BaRuZnP (P4/nmm, tetragonal) / r2SCAN / EFG Vzz (P) -1.73 ×10²¹ V/m² / electric field gradient asymmetry η at the phosphorus nucleus 0.00
ordered W₀.₂₅Mo₀.₇₅TeS (P-6m2, hexagonal) / r2SCAN+rVV10 (remark: metallic, and in good metals electrons carry most of the heat) / K/μ 1.50 / longitudinal elastic wave velocity (vl) 3.64 km/s / shear wave velocity 2.16 km/s / Debye sound velocity vD 2.39 km/s / ΘD 256 K / minimum phonon thermal conductivity 0.57 W/m·K
Pd₁₅CuIn₄ (P4/mmm, tetragonal) / r2SCAN / real part ε1 of the complex permittivity for 633 nm light -6.4 / imaginary part of the dielectric constant at a wavelength of 633 nm 22
BaCu3As2 (C2/m) / r2SCAN / worst-axis ρ0λ 58.0 ×10⁻¹⁶ Ω m²
Y6PdCu5 (Cmmm) / r2SCAN / ε2^inter(3 eV) 6.3 / ε2^inter(5 eV) 8.9
ZnInAlTe₄ (I-4, tetragonal) / r2SCAN and r2SCAN+rVV10 / electronic dielectric constant 8.03 / lattice contribution to the static dielectric constant 2.66 / n 2.83 / linear birefringence 0.002 / normal-incidence reflectivity from ε∞ 0.229 / αel 37.6 Å³ per formula unit
gamma-GaSe (R3m, rhombohedral) / r2SCAN + spin-orbit coupling / Seebeck coefficient along a at zero doping and T = 900 K -677 μV/K / thermoelectric power of the undoped crystal parallel to the c axis at 900 K 396 μV/K
Pb₂ZnSn₃S₆ (C2/m, monoclinic) / HSE06 / formation energy from the elements -0.47 eV per atom
ordered ScTa₀.₅Nb₀.₅C₂ (P2/m, monoclinic) / r2SCAN / ħω_p 3.33 eV / root mean square (RMS) electron velocity on the Fermi surface 6.25 ×10⁵ m/s / figure of merit ρ0λ 28.7 ×10⁻¹⁶ Ω m² / min. plasma freq. 3.20 eV / ωp,max 3.46 eV / ρ0λ along the best axis 25.4 ×10⁻¹⁶ Ω m²
MgNiPd2 (P4/mmm) / r2SCAN / atomic volume 14.0 Å^3/atom
MgZnSe2 (Pna21), interstitial H, in the growth that favours it most / r2SCAN+rVV10 with HSE06 band edges / formation energy with the Fermi level at midgap 2.06 eV
CuSeO₃ (C2/m, monoclinic) / r2SCAN+rVV10 / K/μ 1.96 / longitudinal elastic wave velocity (vl) 3.61 km/s / shear wave velocity 1.99 km/s / Debye sound velocity vD 2.22 km/s / ΘD 275 K / minimum phonon thermal conductivity 0.74 W/m·K
Bi2ZnS4 (C2/m) / r2SCAN / formation energy from the elements -0.52 eV per atom
Sb2O3 (Pccn), interstitial Li, in the growth that favours it most / r2SCAN with HSE06 band edges (remark: further charges may be stable) / formation energy in the +1 charge state with the Fermi level at the valence band maximum -0.80 eV
Ba2Zn2GeSi (P-6m2) / r2SCAN / stiffness coefficient c11 100 GPa / stiffness coefficient c12 20.8 GPa / stiffness coefficient c13 25.9 GPa / stiffness coefficient c33 78.2 GPa / stiffness coefficient c44 31.3 GPa
Sr2SiO3Cl2 (I4/m) / r2SCAN / stiffness coefficient c16 -5.1 GPa